1. CsCl-type NiAl: SCAN (remark: doubtful: it includes the strain energy of another functional's geometry) formation enthalpy -0.79 eV atom⁻¹; vs measured: formation enthalpy -28.3 kcal/mol (CsCl type, 298 K)
2. orthorhombic BaPtZn3 (Cmc2_1): PET-OMAD-S (machine-learned potential) formation enthalpy -0.37 eV atom⁻¹
3. rhombohedral Ca2Pd6SiB (R-3m): r²SCAN formation enthalpy -0.68 eV atom⁻¹
4. tetragonal Ag2Be9S10 (P-4m2): r²SCAN formation enthalpy -1.01 eV atom⁻¹
5. tetragonal Pd4Te (P-42_1c): r2SCAN+SOC (remark: doubtful: it includes the strain energy of another functional's geometry) formation enthalpy -0.19 eV atom⁻¹
6. A15 Mo3Al: SCAN formation enthalpy -0.26 eV atom⁻¹
7. trigonal ScGe2InTe5 (P3m1): r2SCAN+rVV10 formation enthalpy -0.49 eV atom⁻¹
8. YInGaAlSb4 (Pm): LDA formation enthalpy -0.19 eV atom⁻¹
9. Cs2HfO3 (Cmce): r²SCAN formation enthalpy -2.62 eV atom⁻¹
10. orthorhombic Pt2In2Ga (Immm): r²SCAN formation enthalpy -0.55 eV atom⁻¹
11. K6Be4O(CO3)6 (R-3): r²SCAN formation enthalpy -2.08 eV atom⁻¹
12. Zr2VC3 (P-3m1): revTPSS formation enthalpy -0.80 eV atom⁻¹
13. monoclinic RbNdP4O12 (P2_1/c): r²SCAN formation enthalpy -2.66 eV atom⁻¹
14. hexagonal Au3Ag (P6_3/mmc): HSE (remark: doubtful: it includes the strain energy of another functional's geometry) formation enthalpy -0.03 eV atom⁻¹
15. AgIn5Sn (C2/c): r²SCAN formation enthalpy 0.05 eV atom⁻¹
16. orthorhombic Ta3C (Immm): rev-vdW-DF2 formation enthalpy -0.30 eV atom⁻¹
17. trigonal Zr4PbC3Bi (P3m1): r2SCAN+rVV10 formation enthalpy -0.81 eV atom⁻¹
18. RuOsPO5 (C2/c): N12 (remark: doubtful: it includes the strain energy of another functional's geometry) formation enthalpy -1.08 eV atom⁻¹
19. tetragonal LaCuOS (P4/nmm): r²SCAN formation enthalpy -2.27 eV atom⁻¹
20. orthorhombic C3H3IO2 (Cmce): r2SCAN+rVV10 formation enthalpy -0.40 eV atom⁻¹
21. orthorhombic K5Cu3O4 (Cmcm): r2SCAN+U formation enthalpy -1.16 eV atom⁻¹
22. tetragonal Ir4Zn3Si (I4/mmm): r²SCAN formation enthalpy -0.40 eV atom⁻¹
23. tetragonal YPd3Ga4 (P4/mmm): r²SCAN formation enthalpy -0.63 eV atom⁻¹
24. monoclinic ThZrO4 (C2/c): r²SCAN formation enthalpy -3.92 eV atom⁻¹